When AgIn2SbTe2 (space group I-4m2) is calculated with r2SCAN+rVV10, the total magnetic moment per atom is 0.00 μB per atom. We ran HSE on aluminate sodalite Sr$_4$Al$_6$O$_{12}$Se and found that its total magnetic moment per atom is 0.00 μB per atom. We ran r²SCAN on rhombohedral Mg$_2$MnIrO$_6$ (space group R3, #146) and found that its total magnetic moment per atom is 0.20 μB per atom. We ran rVV10+SOC on alpha-O (space group C2/m) (-4.5% biaxial strain in the (100) plane) and found that its total magnetic moment per atom is 1.00 μB per atom.